r2SCAN predicts that V5Al2 in C2/m, No. 12 has a compression modulus of 133 GPa.

r²SCAN+U predicts that Ca4Ti4O11 in Pm has a largest local spin moment inside an integration sphere of 0.29 μ_B.